Computed values

PBEsol gives ZrSc2SrO6 (Pmc21) a unit cell volume of 240.7 Å³ and a number of atoms in the cell of 20.

r2SCAN predicts that ZnBi2F8 (C2/m) has a volume of the conventional unit cell of 317.7 Å³, a number of atoms in the cell of 22 and a volume per atom of 14.44 Å³.

PBEsol gives ScCsS2 (R-3m) a unit cell volume (hexagonal axes) of 299.4 Å³ and a number of formula units Z of 3.

PBE+D3 gives InAg2Mg (Fm-3m) a conventional cell volume (16 atoms) of 310.1 Å³.